NbWS$_{3}$Se (space group Pm, No. 6), sheet, layer count 1 / r2SCAN+D3(BJ) / cleavage energy E$_{cl}$ 0.49 J/m2